First-principles data

r²SCAN run on TaCo3B2 (P63/mmc) finished: cell volume (36 atoms) = 345.6 Å³
r²SCAN run on cubic perovskite barium zirconium oxide finished: volume of the unit cell (5 atoms) = 74.26 Å³, volume per atom = 14.85 Å³
r²SCAN+U run on monoclinic MnAgP2O7 (P21/c, #14) finished: cell volume V (Z = 4) = 524.9 Å³
LDA run on orthorhombic Al4PAs3 (Amm2, #38) finished: unit-cell volume = 347.5 Å³, number of formula units Z = 2
r²SCAN run on chalcopyrite SnBeP2 finished: unit cell volume (Z = 4) = 318.4 Å³
LDA run on MgRhZn (I4mm) finished: unit cell volume (6 atoms) = 85.52 Å³
SevenNet-l3i5+D3(BJ) (machine-learned potential) run on monoclinic In6Se5S (Cm, #8) finished: cell volume = 615.8 Å³, number of atoms in the cell = 24
r²SCAN+rVV10 run on monoclinic lithium bismuthate (C2/m, #12) finished: unit cell volume = 263.4 Å³, number of formula units Z = 4, volume per atom = 13.17 Å³
r²SCAN+rVV10 run on SrY3Te4 (Pm-3m) finished: volume of the unit cell (Z = 1) = 243.8 Å³
GGA-PBEsol run on monoclinic Sr3NF3 (P21/m, #11) finished: volume of the conventional unit cell = 255.5 Å³, number of atoms in the cell = 14, volume per atom = 18.25 Å³
PET-OMAD-S (machine-learned potential) run on GaAl3P2As2 (R3m) finished: unit-cell volume (hexagonal axes) = 517.6 Å³, number of atoms in the cell = 24
rev-vdW-DF2 run on cubic iron dichloride (Fm-3m, #225) (remark: not the ground state) finished: cell volume = 232.1 Å³, number of formula units Z = 4
r²SCAN run on rhombohedral InMg3Te4 (R-3m, #166) finished: volume of the unit cell (hexagonal axes) = 656.6 Å³, number of atoms in the cell = 24
r²SCAN-L run on Y2TeH4 (R-3m) finished: conventional cell volume (hexagonal axes, 21 atoms) = 287.7 Å³, volume per atom = 13.70 Å³
r²SCAN run on triclinic Zr2Mg3Cs2S8 (P-1, #2) finished: unit cell volume (15 atoms) = 420.5 Å³
GGA-PBE run on hexagonal AlCuTi6 (P-6m2, #187) finished: volume of the conventional unit cell (8 atoms) = 130.1 Å³